Computed values

[DFT (r2SCAN)] ReGaSi in P4/nmm: unit cell volume (6 atoms) = 81.62 Å³